WCo5Al4 (P4/mmm) | r2SCAN | minimum cobalt–aluminum bond distance d_min: 2.45 Å | minimum tungsten–cobalt bond distance d_min: 2.61 Å
amorphous Ge32S38Te18Se12 | r²SCAN+rVV10 (remark: a learned potential made the glass; this method failed its lab check; its conductivities tend to be low) | thermal conductivity at 100 K from Allen-Feldman theory: 0.128 W/m·K | thermal conductivity at 150 K from Allen-Feldman theory: 0.139 W/m·K | thermal conductivity at 200 K from Allen-Feldman theory: 0.145 W/m·K | thermal conductivity at 250 K from Allen-Feldman theory: 0.148 W/m·K | thermal conductivity at 400 K from Allen-Feldman theory: 0.152 W/m·K | thermal conductivity at 500 K from Allen-Feldman theory: 0.153 W/m·K
BaCa2LaIr (P4/mmm) | r2SCAN | imaginary part of the interband dielectric function at 3 eV: 8.1 | imaginary part of the interband dielectric function at 5 eV: 3.0
Pb4SSe2Te (R3m, no. 160) | HISS+SOC | calculated direct band gap: 0.346 eV